Simulation summary

crystal, space group, functional, unit cell volume (8 atoms) [Å³]
ZnNi₄P₃, No. 6, DFT-r2SCAN, 97.12